First-principles data

In the lab, Bi2 O10 Se1 Te2 (C2/c) shows a density of 6.807 g/cm³ (calculated from unit cell, X-ray). Bi2 O10 Se1 Te2 (No. 15) was studied in r2SCAN, where its convex hull distance ΔE_hull equals 21 meV per atom, its atomisation energy per atom equals 3.79 eV per atom, its mass density equals 6.49 g/cc and its SOC-corrected formation energy equals -1.042 eV per atom.
NaZnAsO4 (I-4) was studied in HSE12s, where its computed band gap equals 5.5 eV.